DFT results

Sb2As (P-3m1) was studied in r2SCAN+rVV10, where its magnetic moment equals 0.00 μB/atom.

Within r2SCAN+U+rVV10, Cs2LiNiCl6 (P-3m1) is found to have a magnetic moment of 0.10 μB/atom.

HfTiAuIn (P4mm) was studied in r2SCAN meta-GGA, where its magnetic moment equals 0.23 μB/atom.

Within r2SCAN meta-GGA, Cu6FeGeS8 (F-43m) is found to have a magnetic moment of 0.13 μB/atom.

NiAlF5 (Immm) was studied in r2SCAN+U, where its magnetic moment equals 0.00 μB/atom.

Within r2SCAN meta-GGA, Fe4Co5 (I4/mmm) is found to have a magnetic moment of 2.30 μB/atom.

Within r2SCAN+rVV10, CsGaS2-mC16 is found to have a magnetic moment of 0.00 μB/atom.

Within r2SCAN+U, BaInCrF6 (P3m1) is found to have a magnetic moment of 0.33 μB/atom.